formula, symmetry, case, theory, remark, result, experiment
monoclinic MoO₂(101̄)/trirutile Bi₂MgO₆(101), -, -, r2SCAN+rVV10, -, d_min (film–substrate) 1.68 Å; dipole-induced potential shift at the interface 0.234 eV, -
Li₂Ca₂Si₅O₁₃, P1̄, -, r2SCAN, -, average Bader volume of Li 3.3 Å^3; average Bader volume of Ca 12.2 Å^3; average Bader volume of Si 2.8 Å^3; average Bader volume of O 17.2 Å^3, -
SmRhSi3, I4mm, "(101) surface, ending in half a plane of Sm over Si", r2SCAN, -, work function Φ 3.18 eV, -
Sc₆S, P3̄1m, -, r2SCAN, -, ΔH_f -0.54 eV/atom, -
ordered AuAlSe₀.₅S₁.₅, C2, -, PBEsol, -, static dielectric constant κ 13.3, -
Pd₄Pt₄Cu, I4/mmm, -, r2SCAN, -, mean imaginary part of the interband dielectric function from 800 to 2500 nm 61, -
Sr₂(C₂HO₄)₂(C₂O₄)·2H₂O, P2₁/c, -, HSE06, -, calculated E_g 4.56 eV, -
Ni3Ga, Fm-3m, -, PBEsol+DMFT, -, maximum PM-phase persistent d-shell moment 0.211 μB; largest instantaneous d-shell magnetic moment 1.019 μB; mass enhancement factor 1.622, -
scheelite-type SrMoO₄, -, "under biaxial strain of +1.5% in the (001) plane, other dimensions fixed", PBEsol, -, lowest zone-center optical phonon frequency (negative if imaginary) 93.95 cm-1; one-third of the trace of the high-frequency dielectric tensor 3.667; static refractive index n(0) averaged over directions 1.915; double refraction (n_e − n_o) 0.003, "unstrained SrMoO4 (scheelite, I41/a): refractive index = 1.94 (single crystal)"
amorphous Si66Ca34 oxide, -, -, r2SCAN+rVV10, a learned potential made the glass; this method failed its lab check; its conductivities tend to be low, harmonic (Allen-Feldman) thermal conductivity at 600 K 0.962 W m-1 K-1, -
CsMgH₃, R3̄m, "(101̄1) facet, top layer a half-occupied layer of CsH, then Cs", r2SCAN, -, outward relaxation of surface Cs atoms relative to the slab center -0.06 Å; outward relaxation of surface H atoms relative to the slab center -0.29 Å, -
Ba₂Mg₂As₃, C2/m, holes in the valence band, r2SCAN with spin–orbit coupling, "The undoped crystal's own electrons and holes change the coefficient by 10 μV/K or more up to 10¹⁸ per cm³ at 600 K and up to 10¹⁹ at 900 K, and the second set's often at heavier doping and lower temperature too. Those values hang on the gap, and on giving electrons and holes the same relaxation time. r2SCAN usually makes a gap too narrow", 600 K Seebeck coefficient when doped to 1e+18 carriers per cubic centimeter 417 uV/K; 600 K Seebeck coefficient when doped to 1e+19 carriers per cubic centimeter 389 uV/K; 600 K Seebeck coefficient when doped to 1e+20 carriers per cubic centimeter 196 uV/K, -
matlockite-type BaHCl, -, -, HSE06, -, calculated E_g 4.44 eV, -
Hf(0001)/single-layer InSe junction, -, -, r2SCAN+rVV10 with HSE06 band edges, "the sheet didn't stay whole; this method failed a lab check: a barrier's change between two contacts, against spectra", Φ_Bn 0.793 eV; Φ_Bp 1.619 eV, -
Ti2Ta3Rh, C2/m, -, r2SCAN, -, interband imaginary permittivity ε″ at 3 eV 16; interband imaginary permittivity ε″ at 5 eV 12, -
Cu₃SnBr₂F₆, C2/m, -, r2SCAN+U, -, spin polarization P of the electric current -94 %, -
Ti3Se4, C2/m, "Ti 2p core level, reference: titanium, in space group 194", r2SCAN, -, core-electron binding energy (CEBE) measured from the Fermi level 453.41 eV; core-level shift (CLS) -0.39 eV; initial-state term of the binding energy shift ΔE_B 0.72 eV; final-state contribution to the core-level shift -1.11 eV, -
BiSbTe₃, P2/m, tellurium-on-antimony antisite, HSE06, further charges may be stable, (-/+) transition level above the valence band 0.39 eV; (-/+) transition level below the conduction band 0.25 eV, -
LaGaO₃/K₀.₅Ag₀.₅TaO₃ heterojunction grown on SrTiO₃(001), -, -, a dielectric-dependent hybrid with spin–orbit coupling, -, valence band discontinuity ΔE_v (positive if higher in the first layer) -0.362 eV; calculated band gap of the first layer 5.777 eV; calculated band gap of the second layer 3.496 eV, -
ordered In₀.₂Al₀.₈Sb, Imm2, "magnesium substituting for aluminum, Wyckoff position 4d (0, 0.2, 0.0), growth conditions most favorable for the defect", r2SCAN+rVV10 with HSE06 band edges, -, formation energy for E_F in the middle of the band gap 0.05 eV, -
cubic HoTl(111)/cubic Ge(111), -, -, r2SCAN+rVV10 with HSE06 band edges, this method failed a lab check: a barrier's change between two metals on one substrate; 4f levels left out, Φ_Bn 0.45 eV; Φ_Bp 0.22 eV, -
TiTa₄Nb₃, Pmmm, -, r2SCAN, -, second-order elastic constant C44 48.8 GPa; second-order elastic constant C55 46.8 GPa; second-order elastic constant C66 44.1 GPa, -
Ba4Au2N, P21/m, -, r2SCAN, -, maximum ρλ over the transport axes 91.2 ×10⁻¹⁶ Ω m², -
Ti₂MoRu, P4/mmm, -, r2SCAN, -, volume-normalised absorption cross-section of a small spherical particle in water over 400–700 nm 9.6 μm²/μm³; volume-normalised absorption cross-section of a small spherical particle in water over 700–1350 nm 5.6 μm²/μm³, -
ZrOsGe, P6̄2m, -, r2SCAN, -, interband imaginary permittivity ε″ at 3 eV 21; interband imaginary permittivity ε″ at 5 eV 10, -
Tl₃MnO₆, R3̄, -, r2SCAN, -, plasma frequency ω_p 1.91 eV; RMS Fermi velocity 3.28 ×10⁵ m/s; ρλ 50.6 ×10⁻¹⁶ Ω m²; minimum plasma energy ħω_p 1.74 eV; ħω_p (max) 1.99 eV; resistivity–mean free path product along the best axis 46.1 ×10⁻¹⁶ Ω m², -
Pd2AlCu, Pmma, 2 + 2 superlattice, SG4, -, DOS near E_F (about ±0.4 eV) 0.274 states/eV per atom, -
Be2PN3, Cmc21, -, diffusion Monte Carlo on cohesion (with LDA's fixed nodes), -, diffusion Monte Carlo cohesive energy 5.32 eV/atom, -
amorphous Al2O3, -, V on Al's site, HSE06, this method missed its lab check; a learned potential made the glass; often inside a band, "std. dev. over sites, vertical level vs. VBM, +1 → +2 0.23 eV; std. dev. over sites, vertical level vs. VBM, 0 → -1 0.23 eV", -
P63/mmc Zr(10-11) on Pnma SrIn2O4(100), -, -, r2SCAN+rVV10, this method failed a lab check: work of separation, work of separation 4.56 J m⁻², -
MoPt₁₂Al₃, P4/mmm, -, r2SCAN, -, calculated energy gap including spin-orbit interaction 0.00 eV, -
zinc-blende InSb, F-43m, +2% uniaxial strain along [110], HSE06, "doubtful: the k-mesh, or the interpolation on it, may be too coarse", calculated E_g (direct) 0.254 eV; tension-positive uniaxial stress 1.515 GPa, "unstrained InSb (zincblende, F-43m): band gap = 0.18 eV (298 K)"